RPBE gives K2OsCl5Br [I4mm] a cell volume (Z = 2) of 560.7 Å³.

PET-OMAD-S (machine-learned potential) predicts that ZrHfC2 [P4/mmm, tetragonal] has a volume of the conventional unit cell of 49.95 Å³ and a number of formula units Z of 1.

r²SCAN+rVV10 predicts that YSbS3 [P2_1/c, monoclinic] has a unit-cell volume (20 atoms) of 497.2 Å³.

DFT (r2SCAN) gives NaInTe2 [I4/mcm] a unit cell volume (Z = 4) of 509.3 Å³.